First-principles data

Q: What does LDA (VWN) give for Sc3CuO in Cmcm?
A: The electronic density of states near the Fermi level (within about 0.2 eV) is 0.890 states/eV per atom.

Task: estimate the HSE result for Ag2C2N2TeSe in No. 156.
Answer: theoretical electronic band gap 2.25 eV

Task: estimate the r²SCAN with spin–orbit coupling result for conduction-band electrons in CaTi5O11 in No. 62.
Answer: Seebeck coefficient (1e+18 cm⁻³ doping, 300 K) -698 μV K⁻¹, Seebeck coefficient (1e+19 cm⁻³ doping, 300 K) -499 μV K⁻¹, Seebeck coefficient (1e+20 cm⁻³ doping, 300 K) -302 μV K⁻¹ and Seebeck coefficient (1e+21 cm⁻³ doping, 300 K) -113 μV K⁻¹

Task: estimate the r²SCAN result for the (132) surface of Mn6Co5Ga in Cmmm.
Answer: E_surf 2.15 J m⁻²

Q: What does r²SCAN give for AgInGeTe4 in I-4 (remark: signs depend on the cell's orientation)?
A: The second-order nonlinear coefficient d14 is 230 pm/V and the second-order nonlinear coefficient d31 is -129 pm/V.

Q: What does r²SCAN+U give for ZnNiMnF6 in No. 163?
A: The magnetic ordering (Curie) temperature is 55 K, the mean-field ordering temperature is 77 K, the Weiss temperature is -56 K, the total magnon bandwidth W_mag is 20 meV, the spin-wave stiffness constant D is 61 meV Å² and the micromagnetic exchange stiffness is 0.69 pJ/m.

Q: What does the study of a defect (r²SCAN, against HSE06's band edges) give for manganese replacing aluminum in Al2SiTe in No. 122?
A: The ΔEf of the defect at midgap under optimal growth conditions for its formation is 1.75 eV.

Task: estimate the LAK result for Cs2KGaF6 in No. 225.
Answer: theoretical electronic band gap 7.10 eV

Q: What does HSE give for NaTa3Ir3CuSnGeSb2 in R3m?
A: The theoretical min. direct gap is 1.24 eV.

Q: What does r²SCAN with spin–orbit coupling give for conduction-band electrons in K2GeAs2 in No. 72 (remark: The undoped crystal's own electrons and holes change the coefficient by 10 μV/K or more up to 10¹⁸ per cm³ at 900 K, and the second set's often at heavier doping and lower temperature too. Those values hang on the gap, and on giving electrons and holes the same relaxation time. r2SCAN usually makes a gap too narrow. HSE06 gives these bands a gap of 1.58 eV)?
A: The Seebeck coefficient (1e+18 cm⁻³ doping, 900 K) is -618 μV K⁻¹, the Seebeck coefficient (1e+19 cm⁻³ doping, 900 K) is -553 μV K⁻¹, the Seebeck coefficient (1e+20 cm⁻³ doping, 900 K) is -358 μV K⁻¹ and the Seebeck coefficient (1e+21 cm⁻³ doping, 900 K) is -172 μV K⁻¹.

Task: estimate the r²SCAN+rVV10 result for YZrBi in No. 129.
Answer: (ρλ)_max (worst transport axis) 51.6 ×10⁻¹⁶ Ω m² and transport spin polarisation 17 %

Task: estimate the LAK result for SrSnZr2O6 in No. 146 (at a pressure of 4 GPa).
Answer: me* 0.85 m_e

Q: What does r²SCAN give for Sr2PdAu3Al4 in No. 115?
A: The bulk modulus B0 is 83 GPa.

Task: estimate the DD-r²SCANH result for BaAu2SiTe3Se in No. 1 (uniaxially strained by +1.6% along [100], zero transverse strain).
Answer: theoretical Eg^dir 1.780 eV

Task: estimate the PET-OMAD-S (machine-learned potential) result for Ca3V2O8 in No. 5 (remark: doubtful).
Answer: atomic volume 12.8 Å³ per atom

Q: What does r²SCAN give for Ca2Co2Rh2IrB4 in No. 69?
A: The mean Ca Bader volume is 12.7 Å^3, the mean Co Bader volume is 12.4 Å^3, the mean Rh Bader volume is 17.3 Å^3, the mean Ir Bader volume is 22.0 Å^3 and the mean B Bader volume is 8.8 Å^3.

Q: What does r²SCAN give for Rb2Pt3NpO12 in R-3m?
A: The net magnetization is 0.17 μB/atom.

Task: estimate the r²SCAN with HSE06 band edges result for a hydrogen interstitial in MgZnSeS in No. 160 (in the growth environment that most promotes this defect).
Answer: formation energy with the Fermi level at midgap 2.01 eV

Q: What does r²SCAN+rVV10 give for damaraite (Pb3O2(OH)Cl)?
A: The average Bader charge of Pb is 1.30 e, the average Bader charge of O is -1.24 e, the average Bader charge of H is 0.57 e and the average Bader charge of Cl is -0.77 e.

Task: estimate the r²SCAN+DMFT at 600 K with a fixed double counting result for Heusler Co2TiSn in Fm-3m (double counting: fixed, bands: r2scan, kelvin: 600).
Answer: share of the density of states projected onto magnetic ions at the poorer gap edge in dynamical mean-field theory (0 if there is no gap or a wide band sets it) 0.00 %

Q: What does HSE06 with spin–orbit coupling give for p-type carriers in Cu2B2Se3S in No. 5?
A: The Seebeck coefficient (1e+18 cm⁻³ doping, 600 K) is 532 μV K⁻¹, the Seebeck coefficient (1e+19 cm⁻³ doping, 600 K) is 338 μV K⁻¹, the Seebeck coefficient (1e+20 cm⁻³ doping, 600 K) is 169 μV K⁻¹ and the Seebeck coefficient (1e+21 cm⁻³ doping, 600 K) is 94 μV K⁻¹.

Q: What does r²SCAN+rVV10 give for PdIn2 in Fm-3m?
A: The net magnetization is 0.00 μB/atom.

Q: What does r²SCAN give for Li3Cr2PuS6 in No. 12?
A: The net magnetization is 0.92 μB/atom.

Q: What does GGA-PBEsol give for Y2Cu3Zn in R-3m?
A: The lowest zone-center optical phonon frequency (negative if imaginary) is 111.7 1/cm.